First-principles data

CoNiZnSn (P4mm) / PBE / volume of the conventional unit cell (4 atoms) 55.50 Å³ / volume per atom 13.88 Å³